Calculated properties

Rb3Li2HgF9 (P-3m1); r²SCAN; electron density of states mass: 4.2 m_e; effective density of conduction states at 300 K: 2.2e+20 per cm³; distance to the next conduction band of its spin: 0.07 eV; hole mass: 6.2 m_e; hole density of states mass: 9.2 m_e; effective density of valence states at 300 K: 7e+20 per cm³
Li4Pa3S8 (#5); r²SCAN; electron density of states mass: 17 m_e; effective density of conduction states at 300 K: 1.8e+21 per cm³; distance to the next conduction band of its spin: 0.00 eV; hole density of states mass: 19 m_e; effective density of valence states at 300 K: 2.1e+21 per cm³; distance to the next valence band of its spin: 0.08 eV
PbZrO4 (#88); r²SCAN; electron density of states mass: 0.43 m_e; effective density of conduction states at 300 K: 7.1e+18 per cm³; distance to the next conduction band: 1.29 eV; hole mass: 4.0 m_e; hole density of states mass: 4.5 m_e; effective density of valence states at 300 K: 2.4e+20 per cm³
KIO3 (#161); r²SCAN; electron density of states mass: 1.2 m_e; effective density of conduction states at 300 K: 3.2e+19 per cm³; distance to the next conduction band: 0.00 eV; hole mass: 1.2 m_e; hole density of states mass: 1.1 m_e; effective density of valence states at 300 K: 2.9e+19 per cm³
Cs4Bi2CuCl12 (#12); r2SCAN+rVV10; electron density of states mass: 3.7 m_e; effective density of conduction states at 300 K: 1.8e+20 per cm³; distance to the next conduction band of its spin: 2.65 eV; hole mass: 2.5 m_e; hole density of states mass: 3.1 m_e; effective density of valence states at 300 K: 1.4e+20 per cm³
RbBaAs (#62); r2SCAN+rVV10; electron density of states mass: 0.25 m_e; effective density of conduction states at 300 K: 3.2e+18 per cm³; distance to the next conduction band: 0.54 eV; hole mass: 1.3 m_e; hole density of states mass: 1.6 m_e; effective density of valence states at 300 K: 4.9e+19 per cm³
SrLaCuGaO5 (#9); r²SCAN; electron density of states mass: 2.6 m_e; effective density of conduction states at 300 K: 1e+20 per cm³; distance to the next conduction band of its spin: 2.96 eV; hole mass: 0.65 m_e; hole density of states mass: 1.8 m_e; effective density of valence states at 300 K: 5.9e+19 per cm³
C14H15NO2 (#41); r2SCAN+rVV10; electron density of states mass: 2.6 m_e; effective density of conduction states at 300 K: 1e+20 per cm³; distance to the next conduction band: 0.49 eV; hole density of states mass: 22 m_e; effective density of valence states at 300 K: 2.5e+21 per cm³; distance to the next valence band: 0.00 eV
NaDy(SO4)2·H2O (#152); r²SCAN; electron density of states mass: 0.55 m_e; effective density of conduction states at 300 K: 1e+19 per cm³; distance to the next conduction band: 0.51 eV; hole mass: 9.8 m_e; hole density of states mass: 19 m_e; effective density of valence states at 300 K: 2.1e+21 per cm³
MgTiPd2Bi2 (I-42d); r²SCAN; electron density of states mass: 0.44 m_e; effective density of conduction states at 300 K: 7.3e+18 per cm³; distance to the next conduction band: 0.20 eV; hole mass: 0.65 m_e; hole density of states mass: 0.81 m_e; effective density of valence states at 300 K: 1.8e+19 per cm³
RbKCdH4 (#63); r²SCAN; electron density of states mass: 0.60 m_e; effective density of conduction states at 300 K: 1.2e+19 per cm³; distance to the next conduction band: 0.58 eV; hole mass: 1.0 m_e; hole density of states mass: 1.2 m_e; effective density of valence states at 300 K: 3.4e+19 per cm³
TlDyTe2 (#166); r2SCAN+rVV10; electron density of states mass: 3.0 m_e; effective density of conduction states at 300 K: 1.3e+20 per cm³; distance to the next conduction band: 0.53 eV; hole mass: 0.22 m_e; hole density of states mass: 0.22 m_e; effective density of valence states at 300 K: 2.5e+18 per cm³
K6HBr3Cl2 (C2/m); r2SCAN+rVV10; electron density of states mass: 1.2 m_e; effective density of conduction states at 300 K: 3.5e+19 per cm³; distance to the next conduction band: 0.85 eV; hole mass: 25 m_e; hole density of states mass: 17 m_e; effective density of valence states at 300 K: 1.8e+21 per cm³
C6H16I2N2Pd (C2/c); r2SCAN+rVV10; electron density of states mass: 2.1 m_e; effective density of conduction states at 300 K: 7.8e+19 per cm³; distance to the next conduction band: 0.33 eV; hole mass: 4.1 m_e; hole density of states mass: 4.5 m_e; effective density of valence states at 300 K: 2.4e+20 per cm³
Mn7Si3O14 (#4); r2SCAN+U; electron density of states mass: 14 m_e; effective density of conduction states at 300 K: 1.3e+21 per cm³; distance to the next conduction band of its spin: 0.00 eV; hole mass: 46 m_e; hole density of states mass: 12 m_e; effective density of valence states at 300 K: 1.1e+21 per cm³
Pb2RhF7 (#14); r²SCAN; electron density of states mass: 3.4 m_e; effective density of conduction states at 300 K: 1.6e+20 per cm³; distance to the next conduction band: 0.00 eV; hole mass: 7.3 m_e; hole density of states mass: 5.6 m_e; effective density of valence states at 300 K: 3.3e+20 per cm³
RbAtBr4 (#15); r2SCAN+rVV10; electron density of states mass: 5.5 m_e; effective density of conduction states at 300 K: 3.2e+20 per cm³; distance to the next conduction band: 0.01 eV; hole mass: 2.7 m_e; hole density of states mass: 6.3 m_e; effective density of valence states at 300 K: 4e+20 per cm³
RbLiTb2S4 (#63); r²SCAN; electron density of states mass: 0.72 m_e; effective density of conduction states at 300 K: 1.5e+19 per cm³; distance to the next conduction band: 0.01 eV; hole mass: 1.4 m_e; hole density of states mass: 3.8 m_e; effective density of valence states at 300 K: 1.9e+20 per cm³
V4O9 (#12); r2SCAN+U; electron density of states mass: 3.7 m_e; effective density of conduction states at 300 K: 1.8e+20 per cm³; distance to the next conduction band of its spin: 0.00 eV; distance to the conduction bottom of the other spin: 0.02 eV; hole mass: 8.7 m_e; hole density of states mass: 5.0 m_e
K3NaBe2F8 (#164); r²SCAN; electron density of states mass: 0.57 m_e; effective density of conduction states at 300 K: 1.1e+19 per cm³; distance to the next conduction band: 2.61 eV; hole mass: 21 m_e; hole density of states mass: 23 m_e; effective density of valence states at 300 K: 2.7e+21 per cm³
AuSc3O6 (#2); r²SCAN; electron density of states mass: 2.2 m_e; effective density of conduction states at 300 K: 8.5e+19 per cm³; distance to the next conduction band: 2.06 eV; hole mass: 2.2 m_e; hole density of states mass: 2.4 m_e; effective density of valence states at 300 K: 9.2e+19 per cm³
K6Tl2Sb3 (#15); r2SCAN+rVV10; electron density of states mass: 2.8 m_e; effective density of conduction states at 300 K: 1.2e+20 per cm³; distance to the next conduction band: 0.00 eV; hole mass: 1.3 m_e; hole density of states mass: 2.3 m_e; effective density of valence states at 300 K: 8.9e+19 per cm³
HfVIrAl (F-43m); r²SCAN; electron density of states mass: 3.7 m_e; effective density of conduction states at 300 K: 1.8e+20 per cm³; distance to the next conduction band of its spin: 0.33 eV; distance to the conduction bottom of the other spin: 0.33 eV; hole mass: 0.47 m_e; hole density of states mass: 0.58 m_e
Sr2PtHfO6 (C2/m); r²SCAN; electron density of states mass: 1.5 m_e; effective density of conduction states at 300 K: 4.6e+19 per cm³; distance to the next conduction band: 0.07 eV; hole mass: 2.6 m_e; hole density of states mass: 5.4 m_e; effective density of valence states at 300 K: 3.2e+20 per cm³